Calculated properties

trigonal La-In-Ga compound La3In2Ga (P-3m1) | HSE06 | volume of the unit cell (6 atoms): 177.6 Å³ | volume per atom: 29.60 Å³
ThTaN3 (Pm-3m) | r2SCAN | volume of the unit cell: 66.15 Å³ | number of atoms in the cell: 5
Ba3InO (Pm-3m) | r2SCAN | volume of the unit cell: 166.8 Å³ | number of formula units Z: 1
Fe2Pt (P-3m1) | PBEsol | volume of the unit cell (6 atoms): 77.26 Å³
trigonal AsHgSb (P3m1) | r2SCAN | volume of the unit cell: 81.36 Å³ | number of atoms in the cell: 3 | volume per atom: 27.12 Å³
FeRh4AuGa2 (P4/mmm) | HSE12s (remark: doubtful: it relaxed to a cell whose proportions differ from the given one's by over 8%) | volume of the unit cell (8 atoms): 112.4 Å³
tetragonal Cd2SSe (P4/mmm) | PBEsol | volume of the unit cell: 84.51 Å³ | number of formula units Z: 1
Ga (Cmce) | MACE-MPA-0 (machine-learned potential) | volume of the unit cell: 162.0 Å³ | number of atoms in the cell: 8 | volume per atom: 20.25 Å³